Computed values

At the r²SCAN level, PtSm2BaO5 (space group P4/mbm, #127) (at T = 300 K) shows a lattice thermal conductivity of 3.2 W/(m K), an isotopically pure lattice thermal conductivity of 3.2 W/(m K), a lattice thermal conductivity in 100 nm grains of 2.6 W/(m K), a lattice thermal diffusivity of 1.3 mm²/s, an isochoric heat capacity of 2.38 MJ/(m³ K) and a heat capacity weighted anharmonic linewidth percent of frequency of 2.9.